First-principles data

Ir3Ti4 (C2/m, #12) | PBEsol | magnetic moment per formula unit 0.00 μB
Ga3U (P4/mmm, #123) | WC (remark: not the ground state) | magnetic moment per formula unit 0.00 μB
monoclinic silver(II) oxide | r2SCANh | net magnetic moment per formula unit 0.00 μB
Rh6LuSbAs3 (P-6m2, #187) | r²SCAN | magnetic moment 0.00 μB/formula unit
Ta3IrO9 (P6322, #182) | r2SCANh | magnetic moment per formula unit 0.00 μB
Hf3P (P42/n, #86) | r²SCAN | net magnetic moment 0.00 μB per formula unit
Co5Rh (P4/mmm, #123) | PBEsol (remark: another spin order may be lower) | net magnetic moment 8.79 μB per formula unit
VZrHfS6 (P312, #149) | rVV10 (remark: another spin order may be lower) | magnetic moment 1.00 μB per formula unit
ZnS2 (Pa-3) | r²SCAN | total spin moment 0.00 μB/formula unit
WPtCl6 (P-1, #2) | HSE06+D3 | magnetic moment per formula unit 0.00 μB
NbOsCsO6 (Imma, #74) | r²SCAN | magnetic moment 2.00 μB per formula unit
Pd6AgYO8 (Pm-3, #200) | r²SCAN | magnetic moment 0.00 μB/formula unit
CrRb3I5Cl (Amm2, #38) | r2SCAN+rVV10 | magnetic moment 0.00 μB per formula unit
manganese molybdate (C2/c, #15) | HISS (remark: not the ground state) | magnetic moment 5.00 μB/formula unit
CsNpSiS4 (P-1) | r2SCAN+rVV10 | total spin moment per formula unit 0.00 μB
Ti2NiRu (P4/mmm) | r²SCAN | total spin moment 0.00 μB per formula unit